| crystal | space group | theory | energy above the convex hull [meV per atom] | cohesive energy of the solid [eV/atom] | ρ$_{calc}$ [g cm⁻³] |
|---|---|---|---|---|---|
| Tc3Se4Cl | P-1 | r²SCAN+rVV10 | 0.0 | 4.71 | 6.12 |